{"formula": "Cs2CrH5", "sg": "P4/mmm", "xc": "r²SCAN", "electrons per atom (filled shells, Cs 5p)": 6.0, "band centre from the valence band top (filled shells, Cs 5p) [eV]": -7.59, "electrons per atom (filled shells, Cr 3d)": 4.7, "band centre from the valence band top (filled shells, Cr 3d) [eV]": -0.63, "electrons per atom (filled shells, H 1s)": 1.4, "band centre from the valence band top (filled shells, H 1s) [eV]": -1.35}
{"formula": "Y5In2Te2", "sg": "Cmce", "xc": "r2SCAN+rVV10", "electrons per atom (filled shells, Te 5s)": 1.6, "band centre from the Fermi level (filled shells, Te 5s) [eV]": -12.54, "electrons per atom (filled shells, Te 5p)": 4.5, "band centre from the Fermi level (filled shells, Te 5p) [eV]": -4.27}
{"formula": "Cm5O4(SeO3)2Cl3", "sg": "C2/m", "xc": "r²SCAN", "electrons per atom (filled shells, Cm 6d)": 1.1, "band centre from the valence band top (filled shells, Cm 6d) [eV]": -3.41, "electrons per atom (filled shells, Cm 5f)": 7.1, "band centre from the valence band top (filled shells, Cm 5f) [eV]": -1.34, "electrons per atom (filled shells, Se 4p)": 2.0, "band centre from the valence band top (filled shells, Se 4p) [eV]": -6.18}
{"formula": "BaPd8As4", "sg": "I4/m", "xc": "r²SCAN", "electrons per atom (filled shells, Ba 5p)": 6.0, "band centre from the Fermi level (filled shells, Ba 5p) [eV]": -14.34, "electrons per atom (filled shells, Pd 4d)": 9.2, "band centre from the Fermi level (filled shells, Pd 4d) [eV]": -3.32, "electrons per atom (filled shells, As 4s)": 1.6, "band centre from the Fermi level (filled shells, As 4s) [eV]": -11.94}